Simulation summary

| Crystal | Space group | Theory | Unit-cell volume [Å³] | Number of atoms in the cell |
|---|---|---|---|---|
| BiYK$_2$Se$_4$ | P2/m | HSE | 238.8 | 8 |